SrCuCoF6 in #5 was studied in r2SCAN+U and HSE06, where its maximum longitudinal piezoelectric coefficient e_33* equals 0.40 C/m2, its highest longitudinal piezoelectric charge constant d equals 9.4 pC/N, its largest shear piezoelectric modulus d equals 20.7 pC/N, its magnitude of the hydrostatic piezoelectric coefficient d_h equals 2.2 pC/N, its effective g_33 along the optimum direction equals 152 mV m/N and its maximum k_t² equals 2.5 %.
Within HSE06+BSE, HfSiO4 in I41/a (on the lattice of TiSiO4) is found to have a ground-state direct-exciton binding energy of 0.986 eV, a first bright exciton energy E_X of 6.154 eV and a n(589 nm) with excitonic effects of 1.965.
Within r²SCAN, Pt2CuSn in #123 is found to have a density of states at the Fermi level of 0.29 per eV per atom.
Within r²SCAN, MnRhZn2 in #123 is found to have a density of states N(E) averaged over approximately E_F ± 0.4 eV of 0.448 states/eV per atom, a spin polarization near the Fermi level of -35.69 %, a largest normal-mode wavenumber at the simulation cell's Brillouin-zone center of 244.5 1/cm, a maximum local spin moment of 4.029 Bohr magnetons and an orbital moment m_orb of the most strongly magnetic element of 0.004 Bohr magnetons.
CaAc2AgAs3 in #160 was studied in r2SCAN+rVV10, where its average volume per atom equals 29.2 Å^3/atom.
SrAu5Si2Bi in P4/mmm was studied in r²SCAN, where its reflectance at 450 nm equals 64 %, its reflectance at 550 nm equals 62 %, its reflectance at 633 nm equals 59 % and its reflectance at 650 nm equals 58 %.
La3Cu2Au in P-3m1 was studied in r²SCAN, where its stiffness matrix element C11 equals 89.7 GPa, its stiffness matrix element C12 equals 48.5 GPa, its stiffness matrix element C13 equals 48.4 GPa, its stiffness matrix element C33 equals 79.0 GPa, its stiffness matrix element C44 equals 21.4 GPa and its stiffness matrix element C14 equals 0.1 GPa.
Within r2SCAN+rVV10, BaIn2Te4 in #66 is found to have a formation energy of -0.96 eV atom⁻¹.
Ti2Ni2Rh in #127 was studied in r²SCAN, where its wavelength of the reflectance dip equals 650 nm and its minimum reflectance of the dip equals 51 %.
Within HSE, BiAl5Si2Te4 in #12 is found to have a calculated E_g of 0.98 eV.
Ca2Ni2O5 in Pbam was studied in r2SCAN+U, where its net magnetization equals 0.22 Bohr magnetons per atom.
Within r²SCAN, LaCu3S3 in P-31m is found to have a bulk modulus divided by modulus of rigidity of 2.48, a v_l of 4.82 km s⁻¹, a v_t of 2.47 km s⁻¹, an average acoustic velocity of 2.76 km s⁻¹, a θ_D of 310 K and a minimum lattice contribution to the thermal conductivity of 0.77 W/m·K.
La2PdSn2 in #12 was studied in r²SCAN, where its calculated band-gap energy (incl. SOC) equals 0.00 eV.
Within r²SCAN, Zr6O in #163 is found to have an ε″ (interband, 0.5 eV) of 59, an ε″ (interband, 0.75 eV) of 44, an ε″ (interband, 1 eV) of 43, an ε″ (interband, 1.25 eV) of 37, an ε″ (interband, 1.5 eV) of 32 and an ε″ (interband, 2 eV) of 27.
Within HSE, BeHg4Se3S2 in #44 (remark: doubtful: it includes the strain energy of another functional's geometry) is found to have a formation energy of -0.35 eV atom⁻¹.
Within r2SCAN+rVV10 with HSE06 band edges, the Sb_In defect in In2AlSb3 in #119 is found to have a number of singly occupied orbitals in the +2 charge state of 0.00, a number of singly occupied orbitals in the +1 charge state of 1 and a number of singly occupied orbitals in the 0 charge state of 0.00.
Te2Se in #5 (temperature: 300) was studied in r2SCAN+rVV10, where its largest eigenvalue of κ_lat (r2SCAN, phonon BTE, T = 300 K) equals 2.88 W/m·K, its directionally averaged lattice thermal conductivity κ_l at room temperature for a monoisotopic composition (Peierls–Boltzmann equation, r2SCAN) equals 1.83 W/m·K, its fractional four-phonon contribution to the inverse lifetime of heat-carrying phonons at room temperature from Boltzmann transport theory at the r2SCAN level equals 7.0 %, its phonon MFP at 50% of cumulative κ_L at room temperature from the Boltzmann transport equation with r2SCAN equals 20.3 nm, its a-axis lattice thermal conductivity at room temperature (r2SCAN, phonon BTE) equals 1.55 W/m·K and its κ_lat,b (300 K, BTE, r2SCAN) equals 1.02 W/m·K.
Within r2SCAN+rVV10, Pnma Sb2S3(101) on Cc Cu2GeS3(010) is found to have an ideal work of separation (W_sep) of 0.32 J/m^2, a closest atomic contact across the interface of 2.32 Å and an interface dipole barrier of -0.60 eV.
TiSnS2 in R-3m was studied in r²SCAN (remark: metallic, and in good metals electrons carry most of the heat), where its bulk modulus divided by modulus of rigidity equals 2.46, its v_l equals 4.66 km s⁻¹, its v_t equals 2.39 km s⁻¹, its average acoustic velocity equals 2.68 km s⁻¹, its θ_D equals 288 K and its minimum lattice contribution to the thermal conductivity equals 0.69 W/m·K.
MnGeTe4 in #12 was studied in r2SCAN+rVV10, where its bulk modulus K equals 44 GPa.
The (100) surface of ScIrGa in Pnma (9.5 Å film) was studied in r²SCAN, where its mean distance to the closest neighbouring atom equals 2.560 Å, its separation of the film's two opposite outermost atomic planes equals 8.750 Å and its closest atom–atom distance equals 2.483 Å.
Within r²SCAN, ordered Sn0.5Ge0.5O2 in #109 (at a temperature of 300 K) is found to have a cutoff frequency for 50% of the phonon heat transport of 90 1/cm and a cutoff frequency for 90% of the phonon heat transport of 232 1/cm.
Al2Ge2O7 in #15 was studied in r²SCAN, where its calculated density equals 4.10 g/cm3, its signed distance to the hull of all other phases (positive above) equals 28 meV/atom and its atomisation energy per atom equals 5.64 eV atom⁻¹.
Within PET-OMat-S (machine-learned potential), Mo2RhAg5 in #38 (remark: without LO-TO splitting) is found to have a highest-frequency Γ mode without LO–TO splitting of 195 1/cm.
Within r²SCAN, Sr(OH)F (strontium hydroxide fluoride) in #31 is found to have an oxygen 2p occupation number per atom of 5.2, an oxygen 2p band centre (filled states only, valence band top at zero) of -0.99 eV, a hydrogen 1s occupation number per atom of 0.3, a hydrogen 1s band centre (filled states only, valence band top at zero) of -4.05 eV, a fluorine 2p occupation number per atom of 5.8 and a fluorine 2p band centre (filled states only, valence band top at zero) of -2.39 eV.
Within r²SCAN, the Ni2As(1 5 0) surface in #36 (spin polarisation off) is found to have a surface formation energy of 1.18 J/m^2.
Within GGA-PBEsol, Gd2YMn4Sn4 in #71 (remark: not the ground state) is found to have a density of states N(E) averaged over approximately E_F ± 0.4 eV of 0.980 states/eV per atom, a spin polarization near the Fermi level of -41.83 % and a maximum local spin moment of 7.001 Bohr magnetons.
Mo2RuCu in #225 was studied in r²SCAN, where its density of states N(E) averaged over approximately E_F ± 0.2 eV equals 1.273 states/eV per atom, its average Fermi velocity equals 3.138 10⁵ m/s, its direction-averaged Drude plasma frequency equals 5.606 eV and its ρ_0λ averaged over transport directions equals 6.480 10⁻¹⁶ Ω m².
Holes in Zn2GaPN4 in I-4 was studied in HSE06+SOC, where its highest power factor normalised by the relaxation time at room temperature equals 19 ×10¹⁰ W/(m K² s), its highest power factor normalised by the relaxation time at 600 K equals 57 ×10¹⁰ W/(m K² s) and its highest power factor normalised by the relaxation time at 900 K equals 81 ×10¹⁰ W/(m K² s).
K2NbO3F in #107 was studied in r2SCAN shifted to the HSE06 gap, where its long-wavelength limit of the optical refractive index n_∞ equals 1.85, its high-frequency dielectric constant ε_∞ equals 3.42, its RI at 589 nm equals 1.90, its long-wavelength birefringence equals 0.092, its birefringence (λ = 589 nm) equals 0.119 and its Abbe number equals 24.
The Fe_Mg defect in ordered Mg0.75Zn0.25Se in #215 was studied in r2SCAN+rVV10 with HSE06 band edges, where its trap level E_t − E_v (1+/0) equals 1.24 eV, its trap depth E_c − E_t (1+/0) equals 2.01 eV, its trap level E_t − E_v (0/1-) equals 3.20 eV and its trap depth E_c − E_t (0/1-) equals 0.05 eV.
Within r²SCAN, the Th4B2C4O(2 0 -1) surface in #12 is found to have a work function Φ of 3.17 eV.